{"compound": "cinnabar (mercury(II) sulfide) (HgS)", "experiment": "standard entropy = 82.4 J/(mol K) (cinnabar (red), 298.15 K)", "method": "r²SCAN", "S_298.15 [J/(mol K)]": 86.44}